Calculations on monoclinic Sc4BBr3Cl2 (C2/m, no. 12) with DFT (PBEsol) yield a volume of the unit cell (20 atoms) of 435.1 Å³.

Calculations on PbSrTi2O6 (P4mm) with PBE+U yield a volume of the unit cell (Z = 1) of 125.0 Å³.

Calculations on TiPtIn (P63/mmc) with LAK yield a volume of the unit cell (6 atoms) of 108.7 Å³.

With BLYP, we obtain for Ru4HfTaSi4 (P4/mmm) a volume of the unit cell of 160.7 Å³, a number of formula units Z of 1 and a volume per atom of 16.07 Å³.

With MS2, we obtain for defect chalcopyrite CdAl2Te4 a volume of the unit cell of 452.8 Å³ and a number of formula units Z of 2.

With DFT (PBEsol), we obtain for monoclinic Rb3Cr3TeS5 (Cm, no. 8) a volume of the unit cell (Z = 2) of 532.1 Å³.

Calculations on Mg6La4LiAg (Fmm2) with r2SCAN+SOC yield a volume of the unit cell of 1313 Å³ and a number of formula units Z of 4.

Calculations on monoclinic In4PO4I (C2/m, no. 12) with PET-OMAD-S (machine-learned potential) yield a volume of the unit cell (Z = 2) of 377.1 Å³ and a volume per atom of 18.86 Å³.

With DFT (PBEsol), we obtain for zinc-blende NiO (F-43m, no. 216) a volume of the unit cell (8 atoms) of 85.15 Å³.

With DFT (PBEsol), we obtain for tetragonal Lu4ScGa5 (P4/mmm, no. 123) a volume of the unit cell (10 atoms) of 198.7 Å³.

With PET-MAD-S 1.6 (machine-learned potential), we obtain for B2 KCl a volume of the unit cell (Z = 1) of 53.54 Å³ and a volume per atom of 26.77 Å³.

With PET-MAD-S 1.6 (machine-learned potential), we obtain for Mg5PdGa (P4/mmm) a volume of the unit cell (7 atoms) of 139.3 Å³ and a volume per atom of 19.91 Å³.

With DFT (PBE), we obtain for Ba3MoB2O9 (P1) a volume of the unit cell (15 atoms) of 256.4 Å³.

With r2SCAN meta-GGA, we obtain for tetragonal Er4Al (I4/mmm, no. 139) a volume of the unit cell of 276.4 Å³, a number of atoms in the cell of 10 and a volume per atom of 27.64 Å³.

Calculations on MgZnIn (F-43m) with r2SCAN meta-GGA yield a volume of the unit cell (12 atoms) of 258.9 Å³.

Calculations on Cu2SeP (R-3m) with DFT (PBE) yield a volume of the unit cell (hexagonal axes, 12 atoms) of 189.2 Å³ and a volume per atom of 15.77 Å³.